First-principles data

Crystal; Symmetry; Theory; Result
Ba3O9Sc2W; #164; r2SCAN; "2p orbital population per O atom (occupied states) 5.1; occupied O 2p band centre relative to the VBM -1.97 eV"
Sb3SiZr5; #193; r2SCAN; "4d orbital population per Zr atom (occupied states) 3.3; band center ε_4d − E_F of occupied Zr states -2.46 eV; 3p orbital population per Si atom (occupied states) 2.9; band center ε_3p − E_F of occupied Si states -3.37 eV; 5s orbital population per Sb atom (occupied states) 1.5; band center ε_5s − E_F of occupied Sb states -10.57 eV"
AgGa4Pd3Sr2; #115; r2SCAN; "4p orbital population per Ga atom (occupied states) 2.3; band center ε_4p − E_F of occupied Ga states -2.57 eV"
Ge4Mn3Ni4; #71; r2SCAN; "3d orbital population per Mn atom (occupied states) 5.6; band center ε_3d − E_F of occupied Mn states -3.25 eV; 3d orbital population per Ni atom (occupied states) 8.9; band center ε_3d − E_F of occupied Ni states -2.38 eV; 4s orbital population per Ge atom (occupied states) 1.5; band center ε_4s − E_F of occupied Ge states -9.59 eV"
Li3GaSiO5; Pna21; r2SCAN; "4s orbital population per Ga atom (occupied states) 0.5; occupied Ga 4s band centre relative to the VBM -5.83 eV; 4p orbital population per Ga atom (occupied states) 0.8; occupied Ga 4p band centre relative to the VBM -3.68 eV; 3p orbital population per Si atom (occupied states) 0.9; occupied Si 3p band centre relative to the VBM -3.51 eV"
CuO12P4Zn; #15; r2SCAN+U; "3d orbital population per Cu atom (occupied states) 9.1; occupied Cu 3d band centre relative to the VBM -3.05 eV; 3d orbital population per Zn atom (occupied states) 10; occupied Zn 3d band centre relative to the VBM -3.48 eV; 3p orbital population per P atom (occupied states) 1.1; occupied P 3p band centre relative to the VBM -6.11 eV"
Ni9Ga2Sn; P4/mmm; r2SCAN; "3d orbital population per Ni atom (occupied states) 8.9; band center ε_3d − E_F of occupied Ni states -1.93 eV; 4s orbital population per Ga atom (occupied states) 1.3; band center ε_4s − E_F of occupied Ga states -7.38 eV; 4p orbital population per Ga atom (occupied states) 2.5; band center ε_4p − E_F of occupied Ga states -4.32 eV"
Rb3AgNi2F9; C2/m; r2SCAN+U; "4p orbital population per Rb atom (occupied states) 6.0; occupied Rb 4p band centre relative to the VBM -8.12 eV; 4d orbital population per Ag atom (occupied states) 9.4; occupied Ag 4d band centre relative to the VBM -2.36 eV; 3d orbital population per Ni atom (occupied states) 8.1; occupied Ni 3d band centre relative to the VBM -2.12 eV"
GdRhSi2Tc; #119; r2SCAN; "5d orbital population per Gd atom (occupied states) 2.0; band center ε_5d − E_F of occupied Gd states -2.86 eV; 4f orbital population per Gd atom (occupied states) 7.1; band center ε_4f − E_F of occupied Gd states -5.26 eV; 4d orbital population per Tc atom (occupied states) 6.4; band center ε_4d − E_F of occupied Tc states -2.15 eV"
C10H8N2O2; #15; r2SCAN+rVV10; "2p orbital population per C atom (occupied states) 2.8; occupied C 2p band centre relative to the VBM -5.19 eV; 1s orbital population per H atom (occupied states) 0.7; occupied H 1s band centre relative to the VBM -6.16 eV; 2p orbital population per O atom (occupied states) 4.5; occupied O 2p band centre relative to the VBM -2.48 eV"
AlGaO6Te; #102; r2SCAN; "4s orbital population per Ga atom (occupied states) 0.5; occupied Ga 4s band centre relative to the VBM -6.57 eV; 4p orbital population per Ga atom (occupied states) 0.7; occupied Ga 4p band centre relative to the VBM -4.47 eV; 3p orbital population per Al atom (occupied states) 0.7; occupied Al 3p band centre relative to the VBM -4.52 eV"
Cs2I6Re; #225; r2SCAN+rVV10; "5p orbital population per Cs atom (occupied states) 6.0; occupied Cs 5p band centre relative to the VBM -7.49 eV; 5d orbital population per Re atom (occupied states) 5.6; occupied Re 5d band centre relative to the VBM -2.62 eV; 5p orbital population per I atom (occupied states) 5.4; occupied I 5p band centre relative to the VBM -1.66 eV"
TiCr4Al; F-43m; r2SCAN; "3d orbital population per Ti atom (occupied states) 2.9; band center ε_3d − E_F of occupied Ti states -1.32 eV; 3d orbital population per Cr atom (occupied states) 5.2; band center ε_3d − E_F of occupied Cr states -1.78 eV; 3p orbital population per Al atom (occupied states) 2.4; band center ε_3p − E_F of occupied Al states -3.01 eV"
Fe5Ga7Zr; #44; r2SCAN; "4d orbital population per Zr atom (occupied states) 3.2; band center ε_4d − E_F of occupied Zr states -2.41 eV; 3d orbital population per Fe atom (occupied states) 6.8; band center ε_3d − E_F of occupied Fe states -2.62 eV; 4s orbital population per Ga atom (occupied states) 1.1; band center ε_4s − E_F of occupied Ga states -7.02 eV"
La5Si2; #15; r2SCAN; "5d orbital population per La atom (occupied states) 2.2; band center ε_5d − E_F of occupied La states -1.28 eV; 4f orbital population per La atom (occupied states) 0.1; band center ε_4f − E_F of occupied La states -1.04 eV; 3p orbital population per Si atom (occupied states) 2.9; band center ε_3p − E_F of occupied Si states -1.77 eV"
Cs4Np3O12Rb; #139; r2SCAN+U; "5p orbital population per Cs atom (occupied states) 5.9; occupied Cs 5p band centre relative to the VBM -6.48 eV; 4p orbital population per Rb atom (occupied states) 5.9; occupied Rb 4p band centre relative to the VBM -9.22 eV; 6d orbital population per Np atom (occupied states) 1.7; occupied Np 6d band centre relative to the VBM -3.23 eV"